- trigonal Mg2Ga2O3 in P-3m1, no. 164: r²SCAN volume 12.0 Å³ per atom
- monoclinic GdB12H12 in Cc, no. 9: r²SCAN magnetic moment on the gadolinium atom 6.77 μ_B
- monoclinic Hf2CoRhSb2 in Pm, no. 6: r²SCAN closest Hf–Co contact distance 2.59 angstrom, closest Co–Sb contact distance 2.60 angstrom, closest Hf–Rh contact distance 2.67 angstrom, closest Rh–Sb contact distance 2.68 angstrom
- hexagonal YNi2In in P63/mmc, no. 194: GGA-PBEsol lowest Γ-point phonon frequency excluding acoustic modes (imaginary reported as negative) 83.71 cm^-1, ρ_ab (phonon-limited, 300 K) 18.45 μΩ·cm, c-axis electron-phonon resistivity at 300 K 28.08 μΩ·cm, dimensionless electron–phonon coupling λ_el-ph 0.369, 300 K electron mean free path 5.697 nm
- orthorhombic Cd2ZnSe2S in Cmc21, no. 36, Cd monovacancy: r2SCAN+rVV10 with HSE06 band edges (remark: further charges may be stable) (2+/0) level relative to the valence band maximum 0.44 eV, (2+/0) level's depth below the conduction band minimum 1.59 eV, (-/2-) level relative to the valence band maximum 0.99 eV, (-/2-) level's depth below the conduction band minimum 1.03 eV
- tetragonal Zr4FePt in I422, no. 97: r²SCAN 4d-projected electron count per Zr site in the occupied bands 3.1, centroid of the occupied Zr 4d PDOS (E_F = 0) -1.55 eV, 3d-projected electron count per Fe site in the occupied bands 6.7, centroid of the occupied Fe 3d PDOS (E_F = 0) -2.66 eV, 5d-projected electron count per Pt site in the occupied bands 8.8, centroid of the occupied Pt 5d PDOS (E_F = 0) -4.42 eV
- monoclinic Tl2PbZrS4 in C2/c, no. 15: r2SCAN+rVV10 4d-projected electron count per Zr site in the occupied bands 2.6, 3p-projected electron count per S site in the occupied bands 4.7, band center ε_3p − E_VBM of occupied S states -2.71 eV
- trigonal Zn6S5Se in P31m, no. 157, neutral Zn monovacancy (site 2 of 3), 36 atoms per supercell: r²SCAN (remark: doubtful: the moment doesn't fit the electron count, so bands are partly filled on this k-mesh) net μ_spin per cell 1.761 μ_B, largest single-site spin moment (m_max) 0.297 μ_B
- orthorhombic BaSrHgP2 in Cmc21, no. 36: r²SCAN computed minimum direct energy gap 0.692 eV
- orthorhombic Nb5Sb in Cmmm, no. 65: r²SCAN width of the hyperbolic region 0.00 eV, mean imaginary part of the interband dielectric function from 800 to 2500 nm 51
- tetragonal La2RuAgC in P4/mmm, no. 123: r²SCAN DOS near E_F (about ±0.2 eV) 0.496 states/eV per atom, Drude plasma energy ħω_p averaged over directions 4.257 eV, basal-plane Drude plasma energy ħω_p 3.643 eV, c-axis Drude plasma frequency 5.274 eV, ⟨ρλ⟩ (orientational average) 16.03 10⁻¹⁶ Ω m², resistivity–mean free path product in the basal plane 20.52 10⁻¹⁶ Ω m²
- cubic ZrNi2Zn20 in Fd-3m, no. 227, La at infinite dilution: r²SCAN (remark: it replaces Zr; with a chemical potential of -2.37 eV for the replaced atom) enthalpy of dissolution of the solute from its elemental form -1.47 eV
- monoclinic AgCuS6 in C2/m, no. 12, freestanding sheet, 1L: rVV10 (remark: doubtful: the cell's symmetry or starting geometry may have kept it from a lower structure) energy of cleavage 0.40 J m⁻²
- tetragonal PtSiSb2 in P4/mmm, no. 123: r2SCAN+rVV10 volume 22.8 Å³ per atom
- monoclinic CoSi3P3 in P21, no. 4: r²SCAN slope of E_g versus pressure 8.4 meV/GPa, computed dE_g/d ln V -1.07 eV, computed rate of change of the minimum vertical gap with the natural logarithm of volume -0.12 eV, bulk modulus 127 GPa
- tetragonal Sr2FeCrAsO3 in P4/nmm, no. 129: r2SCAN shifted to the HSE06 gap computed excess of the optical onset over the energy gap 0.11 eV, direct absorption onset at α = 10 μm⁻¹ 2.20 eV, linear absorption coefficient (direct transitions, 589 nm) 3.7 per μm, maximum theoretical PV efficiency for a 0.5-micrometer-thick absorber (direct absorption only) 28.4 %
- tetragonal PaUSbN2 in I4mm, no. 107: r²SCAN net magnetization 0.24 T, spin polarization ratio at the Fermi level 99 %
- cubic MgInGaSn in F-43m, no. 216: r²SCAN formation energy from the elements 0.07 eV per atom
- monoclinic Tl2LuSc5Te10 in C2/m, no. 12: HSE computed smallest direct gap 1.30 eV, computed electronic band gap E_g with SOC included 0.92 eV, density 5.77 g cm⁻³, energy relative to competing phases 6 meV/atom
- rhombohedral Al4PAsSb2 in R3m, no. 160, neutral Sb monovacancy (site 1 of 2), 32 atoms per supercell: LDA (remark: doubtful: the moment doesn't fit the electron count, so bands are partly filled on this k-mesh) net μ_spin per cell 0.555 μ_B, largest single-site spin moment (m_max) 0.133 μ_B
- rhombohedral Bi3AsTe3S3 in R3m, no. 160: r2SCAN+rVV10 pressure derivative of the highest mode frequency 4.0 cm-1/GPa, γ_i of the highest-frequency mode 0.49, γ_min for phonon modes with ω ≥ 50 cm-1 -0.17, bulk modulus 30 GPa
- cubic ordered In0.25Al0.75Sb in P-43m, no. 215, antisite Sb on the Al sublattice: r2SCAN+rVV10 with HSE06 band edges zero-phonon energy for hole capture at a centre of charge 0 0.81 eV, Franck-Condon shift d_FC for capture of a hole by a center of charge 0 0.07 eV, free-to-bound emission peak (radiative hole capture, initial q = 0) 0.74 eV, free-to-bound emission linewidth at 300 K (hole capture in charge state 0) 0.14 eV
- ditungsten boride/zinc oxide (10-10) Schottky junction: r²SCAN interfacial energy γ 1.98 J m⁻²
- rhombohedral Ti3NbC2N2 in R-3m, no. 166, at 12 gigapascals: WC computed band gap E_g 0.00 eV
- cubic Ru2VGa (100) surface in Fm-3m, no. 225, terminated by VGa over 2 Ru: r²SCAN E_vac − E_F 3.94 eV
- tetragonal MnGa(001) on top of cubic carbon(100): r2SCAN+rVV10 closest atomic contact across the interface 1.96 angstrom
- orthorhombic cesium chromate in Pnma, no. 62, geometry optimized with r2SCAN: diffusion Monte Carlo cohesive energy 4.07 eV per atom
- monoclinic Ti3Ni2Pd2P4 in Pm, no. 6: r²SCAN solar-weighted absorptance of an optically thick sample 46 %, fraction of daylight transmitted by a 10-nm-thick film 23 %, width of the hyperbolic region 0.00 eV, mean imaginary part of the interband dielectric function from 800 to 2500 nm 33
- tetragonal V7Au in I4/mmm, no. 139: r²SCAN magnetic moment 0.00 Bohr magnetons per atom
- trigonal Mg3Ag4In2 in P-3m1, no. 164: r²SCAN wavelength of the reflectance dip 710 nm, minimum reflectance of the dip 62 %
- orthorhombic LuMn2O5 in Pbam, no. 55: r²SCAN formation energy from the elements -2.70 eV per atom
- monoclinic Mg5Cu2Ga5 in C2/m, no. 12: r²SCAN real part of the dielectric function at 633 nm -17, absorptive part ε_2 of the complex permittivity for 633 nm light 23